Within DFT-HSE06, potassium metathiosilicate in C2/m is found to have a mean K-site bond distance (CN = 7) of 3.398 Å.